Simulation summary

When Ru3Si2Y (space group P6/mmm) is calculated with DFT (r2SCAN), the field gradient Vzz (Si) is -3.70 ×10²¹ V/m² and the field gradient's asymmetry (Si) is 0.00. When As2BaCu2La (space group P-3m1) is calculated with DFT (r2SCAN), the field gradient Vzz (As) is -5.73 ×10²¹ V/m², the field gradient's asymmetry (As) is 0.00, the quadrupole coupling size (As) is 43.1 MHz and the highest NQR line (As) is 21.6 MHz. We ran r²SCAN+rVV10 on C16H13F6N5O (space group P1) and found that its field gradient Vzz (O) is -14.7 ×10²¹ V/m², its field gradient's asymmetry (O) is 0.30, its quadrupole coupling size (O) is 9.10 MHz and its highest NQR line (O) is 2.68 MHz. We ran r²SCAN+U on Cu2NiO24P6V3 (space group P1) and found that its field gradient Vzz (Ni) is 2.72 ×10²¹ V/m², its field gradient's asymmetry (Ni) is 0.90, its quadrupole coupling size (Ni) is 10.6 MHz and its highest NQR line (Ni) is 5.99 MHz. When P2Pt3S8 (space group P-3m1) is calculated with r²SCAN+rVV10, the field gradient Vzz (P) is -6.22 ×10²¹ V/m² and the field gradient's asymmetry (P) is 0.00. When As2FrO8Ta (space group C2/m) is calculated with DFT (r2SCAN), the field gradient Vzz (As) is -12.5 ×10²¹ V/m², the field gradient's asymmetry (As) is 0.14, the quadrupole coupling size (As) is 93.8 MHz and the highest NQR line (As) is 47.1 MHz. When RhSiZr2 (space group Pmc21) is calculated with DFT (r2SCAN), the field gradient Vzz (Rh) is 9.17 ×10²¹ V/m², the field gradient's asymmetry (Rh) is 0.29, the field gradient Vzz (Si) is 0.70 ×10²¹ V/m² and the field gradient's asymmetry (Si) is 0.45. We ran DFT (r2SCAN) on ZrO(SO4) (space group Pnma) and found that its field gradient Vzz (Zr) is 6.60 ×10²¹ V/m², its field gradient's asymmetry (Zr) is 0.27, its quadrupole coupling size (Zr) is 28.1 MHz, its highest NQR line (Zr) is 8.31 MHz, its field gradient Vzz (S) is -1.04 ×10²¹ V/m² and its field gradient's asymmetry (S) is 0.94. When Al3CuGe2Hf3 (space group P-62m) is calculated with DFT (r2SCAN), the field gradient Vzz (Ge) is -5.05 ×10²¹ V/m², the field gradient's asymmetry (Ge) is 0.00, the quadrupole coupling size (Ge) is 23.9 MHz and the highest NQR line (Ge) is 3.99 MHz. When La2FeIr4P3 (space group P-4m2) is calculated with DFT (r2SCAN), the field gradient Vzz (La) is -3.34 ×10²¹ V/m², the quadrupole coupling size (La) is 16.6 MHz, the highest NQR line (La) is 3.54 MHz, the field gradient Vzz (Fe) is 2.66 ×10²¹ V/m² and the field gradient's asymmetry (Fe) is 0.61. When IrCu2Zn (space group P4/mmm) is calculated with DFT (r2SCAN), the field gradient Vzz (Cu) is 3.98 ×10²¹ V/m², the field gradient's asymmetry (Cu) is 0.34, the quadrupole coupling size (Cu) is 21.2 MHz, the highest NQR line (Cu) is 10.8 MHz, the field gradient Vzz (Zn) is 5.78 ×10²¹ V/m² and the field gradient's asymmetry (Zn) is 0.00. We ran DFT (r2SCAN) on CsF12Sc3Tl2 (space group R-3m) and found that its field gradient Vzz (Cs) is 4.52 ×10²¹ V/m², its field gradient's asymmetry (Cs) is 0.00, its quadrupole coupling size (Cs) is 0.375 MHz, its highest NQR line (Cs) is 0.080 MHz, its field gradient Vzz (Tl) is -15.6 ×10²¹ V/m² and its field gradient's asymmetry (Tl) is 0.00. When AgO4STl (space group P63) is calculated with DFT (r2SCAN), the field gradient Vzz (Tl) is -5.88 ×10²¹ V/m², the field gradient's asymmetry (Tl) is 0.00, the field gradient Vzz (Ag) is 9.53 ×10²¹ V/m², the field gradient's asymmetry (Ag) is 0.00, the field gradient Vzz (S) is -0.55 ×10²¹ V/m² and the field gradient's asymmetry (S) is 0.00. We ran DFT (r2SCAN) on CsF6TiTl (space group P312) and found that its field gradient Vzz (Ti) is 0.57 ×10²¹ V/m², its field gradient's asymmetry (Ti) is 0.00, its quadrupole coupling size (Ti) is 3.42 MHz, its highest NQR line (Ti) is 0.732 MHz, its field gradient Vzz (F) is 4.35 ×10²¹ V/m² and its field gradient's asymmetry (F) is 0.39. When AgIn4Ga2 (space group Cc) is calculated with DFT (r2SCAN), the field gradient Vzz (Ag) is 2.88 ×10²¹ V/m² and the field gradient's asymmetry (Ag) is 0.29. When AgCl5K2Mn (space group Cmc21) is calculated with r²SCAN+U+rVV10, the field gradient Vzz (Ag) is 4.94 ×10²¹ V/m², the field gradient's asymmetry (Ag) is 0.59, the field gradient Vzz (Mn) is -2.19 ×10²¹ V/m², the field gradient's asymmetry (Mn) is 0.11, the quadrupole coupling size (Mn) is 17.4 MHz and the highest NQR line (Mn) is 5.22 MHz. We ran DFT (r2SCAN) on Cu2CdGeSe4 (space group Pc) and found that its field gradient Vzz (Cd) is -2.03 ×10²¹ V/m², its field gradient's asymmetry (Cd) is 0.68, its field gradient Vzz (Ge) is -0.77 ×10²¹ V/m², its field gradient's asymmetry (Ge) is 0.68, its quadrupole coupling size (Ge) is 3.65 MHz and its highest NQR line (Ge) is 0.585 MHz. When HgI2Na2S (space group Cmcm) is calculated with r²SCAN+rVV10, the field gradient Vzz (Na) is -0.45 ×10²¹ V/m², the field gradient's asymmetry (Na) is 0.86, the quadrupole coupling size (Na) is 1.13 MHz, the highest NQR line (Na) is 0.633 MHz, the field gradient Vzz (S) is -16.5 ×10²¹ V/m² and the field gradient's asymmetry (S) is 0.12. We ran r²SCAN+U on Cl6CsPuTl (space group Cc) and found that its field gradient Vzz (Cs) is -0.40 ×10²¹ V/m², its field gradient's asymmetry (Cs) is 0.79, its quadrupole coupling size (Cs) is 0.033 MHz, its highest NQR line (Cs) is 0.007 MHz, its field gradient Vzz (Tl) is 3.19 ×10²¹ V/m² and its field gradient's asymmetry (Tl) is 0.59. We ran DFT (r2SCAN) on La3Ni2Sn3 (space group Cmcm) and found that its field gradient Vzz (Ni) is 1.90 ×10²¹ V/m², its field gradient's asymmetry (Ni) is 0.40, its quadrupole coupling size (Ni) is 7.45 MHz and its highest NQR line (Ni) is 3.83 MHz. We ran DFT (r2SCAN) on Pd3Sc2Si5 (space group Ibam) and found that its field gradient Vzz (Sc) is -2.02 ×10²¹ V/m², its field gradient's asymmetry (Sc) is 0.77, its quadrupole coupling size (Sc) is 10.7 MHz and its highest NQR line (Sc) is 2.16 MHz. When PdSi3Sr (space group I4mm) is calculated with DFT (r2SCAN), the field gradient Vzz (Sr) is 2.27 ×10²¹ V/m², the field gradient's asymmetry (Sr) is 0.00, the quadrupole coupling size (Sr) is 16.8 MHz and the highest NQR line (Sr) is 2.79 MHz. We ran DFT (r2SCAN) on Al9LaNi3 (space group R32) and found that its field gradient Vzz (La) is -1.41 ×10²¹ V/m², its field gradient's asymmetry (La) is 0.00, its quadrupole coupling size (La) is 7.01 MHz, its highest NQR line (La) is 1.50 MHz, its field gradient Vzz (Ni) is 0.71 ×10²¹ V/m² and its field gradient's asymmetry (Ni) is 0.17. We ran DFT (r2SCAN) on AlCCrNb (space group P63mc) and found that its field gradient Vzz (C) is 0.42 ×10²¹ V/m² and its field gradient's asymmetry (C) is 0.21.